First-principles data

| Compound | Symmetry | Case | Functional | Result |
|---|---|---|---|---|
| MgHg4S4Se | R3m | - | CHGNet 0.3.0 (machine-learned potential) | lowest optical phonon at the zone centre (negative if imaginary) 17.38 cm⁻¹ |
| B19 WIr | - | T/K = 600 | DFT (r2SCAN) | cubic forces at classical thermal displacements percent of harmonic 16; four phonon percent of heat carrying phonons scattering 31; tunnelling percent of conductivity 0.00 |
| SrGa2Te4 (110) with a Ge (111) overlayer, lattice match 2 | - | - | r2SCAN+rVV10 with HSE06 band edges | valence offset (film less substrate) 1.02 eV; conduction offset (film less substrate) 0.839 eV |
| Zr4CuNi | I422 | - | HISS | volume 18.8 Å³ per atom |
| C11H13ClN2O5S | P-1 | - | r2SCAN+rVV10 | nearest neighbours (C–H) 1.08 Å; nearest neighbours (O–N) 1.22 Å; nearest neighbours (C–C) 1.38 Å; nearest neighbours (C–O) 1.41 Å; nearest neighbours (O–S) 1.44 Å; nearest neighbours (C–N) 1.46 Å |
| Mg2SiTe4 | I-42m | - | hybrid DFT (HSE06) | calculated least direct gap 2.69 eV; calculated band gap with spin-orbit coupling 2.16 eV; calculated least direct gap with spin-orbit coupling 2.64 eV |
| MnAlB | C2/m | - | PBEsol+DMFT | largest lasting moment of a d shell in the paramagnet 0.209 μB; largest instantaneous moment of a d shell 1.868 μB; mass enhancement of the quasiparticles 1.345 |
| IrCu2 | P-62m | - | DFT (r2SCAN) | density of states within about 0.2 eV of the Fermi level 0.570 states/eV per atom |
| In3O4 | Fd-3m | (311) surface | DFT (r2SCAN) | surface energy 0.58 J/m² |
| SrIn4Se7 | Pmn21 | - | r2SCAN+rVV10 | mean Bader charge (Sr) 1.60 e; mean Bader charge (In) 1.11 e; mean Bader charge (Se) -0.86 e |
| Hf3Ni5 | Cmcm | - | DFT (r2SCAN) | formation energy -0.46 eV per atom |
| Sr2GaAlSe5 | Cmc21 | - | r2SCAN+rVV10 | energy above hull 67 meV/atom; cohesive energy 4.20 eV/atom; density 4.91 g/cm³ |
| TiGe3 | Pmma | - | DFT (r2SCAN) | formation energy -0.25 eV per atom |
| Ag3BiCd2O6 | C2/m | - | DFT (r2SCAN) | specific heat at 300 K 0.300 J/(g K) |
| Ca2AlMoO5 | Cc | - | r2SCAN+U | mean Bader basin volume (Ca) 12.1 Å³; mean Bader basin volume (Al) 3.6 Å³; mean Bader basin volume (Mo) 12.0 Å³; mean Bader basin volume (O) 15.2 Å³ |
| YInSe2 | R-3m | - | AFQMC on cohesion (with the RPA's size correction) | cohesive energy by AFQMC 4.59 eV per atom; share of the cohesive energy that comes from correlation 35 % |